Computed values

compound  space group  case  theory  remark  result  experimental value
Al2ScInN4  R-3m  -  DFT (PBEsol)  -  hole eff. mass (directional harmonic avg.) 0.693 m_0; Voigt–Reuss–Hill shear modulus 148.0 GPa; Young's modulus E in the Hill approximation 363.7 GPa; elastic stiffness constant C11 443.6 GPa; elastic stiffness constant C12 129.8 GPa  -
Zn2CaSr3N4  Amm2  -  optB88-vdW  doubtful  hole eff. mass (directional harmonic avg.) 0.796 m_0  -
Cu2S  P43212  +0.5% uniaxial strain along [110]  DFT (r2SCAN)  doubtful  hole eff. mass (directional harmonic avg.) 1.006 m_0  unstrained Cu2S (γ): hole mass = 3 m_e (optical)
Cs4HfZrBr12  R-3m  -  DFT (PBE)  doubtful  hole eff. mass (directional harmonic avg.) 1.252 m_0  -